## chalcopyrite CdSnP$_2$ [I$\bar{4}$2d, No. 122]
HSE06+SOC results
Seebeck coefficient along a at zero doping and T = 900 K: -417 uV/K
S$_c$ (undoped, 900 K): -420 uV/K